La6Bi5Sb (space group C2/m) was studied in r2SCAN+rVV10, where its B_0 equals 54 GPa. Within r2SCAN+rVV10, K2TlAs (space group Pbcm) is found to have a formation energy from the elements of -0.43 eV atom⁻¹. Within r2SCAN meta-GGA, HfZrIr4Zn2 (space group P4/mmm) is found to have an elastic constant C11 of 367 GPa, an elastic constant C12 of 125 GPa, an elastic constant C13 of 184 GPa, an elastic constant C33 of 306 GPa, an elastic constant C44 of 121 GPa and an elastic constant C66 of 61.7 GPa. Within r2SCAN meta-GGA, AuZr4N3 (space group P6_3/mmc, hexagonal) is found to have a density of states at the Fermi level of 0.38 per eV per atom. Am2Ta2O7 (space group Fd-3m, cubic) was studied in r2SCAN meta-GGA, where its Ta-site V_zz equals 8.69 ×10²¹ V/m², its electric field gradient asymmetry η at the tantalum nucleus equals 0.00, its unsigned quadrupole coupling constant (QCC) of Ta equals 666 MHz and its maximum tantalum nuclear quadrupole resonance (NQR) frequency equals 143 MHz. Within r2SCAN meta-GGA, CaIrPtGa2 (space group P4/nmm) is found to have a D(E_F) with spin-orbit interaction of 0.36 per eV per atom. In2HfSe3 (space group P21/m) was studied in HSE06 hybrid DFT, where its calculated electronic band gap equals 0.17 eV. Lu4S4TeSe (space group C2/m, monoclinic) was studied in r2SCAN meta-GGA, where its formation energy from the elements equals -2.17 eV atom⁻¹. Mg2Rh3Zn (space group Cmmm, orthorhombic) was studied in r2SCAN meta-GGA, where its unsigned quadrupole coupling constant (QCC) of Zn equals 1.28 MHz and its maximum zinc nuclear quadrupole resonance (NQR) frequency equals 0.338 MHz. Within r2SCAN meta-GGA, Zn8O2(BO3)3(OH)3 (space group R32, rhombohedral) is found to have an average electron effective mass of 0.44 m0. Within r2SCAN+rVV10, TlPbOI (space group C2/m, monoclinic) is found to have a formation energy from the elements of -0.99 eV atom⁻¹. Within r2SCAN+rVV10, Ba(OH)2 (space group P2_1/c, monoclinic) is found to have a net magnetization of 0.00 μB/atom. Zn2GaCr3Te8 (space group R-3m) (at 300 K) was studied in r2SCAN+rVV10, where its a-axis lattice thermal conductivity equals 5.6 W m-1 K-1, its κ_L,b equals 5.6 W m-1 K-1 and its κ_L along c equals 4.9 W m-1 K-1. Within r2SCAN+rVV10, a film of RhSi(100) on HfGeO4(001) (remark: this method failed a lab check: work of separation) is found to have a work of separation of 1.16 J m⁻². ThAsTe (space group P4/nmm, tetragonal) was studied in r2SCAN+rVV10, where its Th-site V_zz equals -6.29 ×10²¹ V/m², its electric field gradient asymmetry η at the thorium nucleus equals 0.00, its unsigned quadrupole coupling constant (QCC) of Th equals 473 MHz, its maximum thorium nuclear quadrupole resonance (NQR) frequency equals 142 MHz, its As-site V_zz equals -19.5 ×10²¹ V/m² and its electric field gradient asymmetry η at the arsenic nucleus equals 0.00. La2MgS4 (space group Pnma, orthorhombic) was studied in r2SCAN+rVV10, where its phonon cutoff frequency equals 412 1/cm, its highest Γ-point LO phonon wavenumber equals 412 1/cm, its mean phonon frequency equals 188 1/cm, its Debye temperature Θ_D based on the mean phonon frequency ⟨ω⟩ equals 360 K, its largest frequency gap in the phonon band structure equals 18 1/cm and its zero-point vibrational energy equals 34.9 meV atom⁻¹.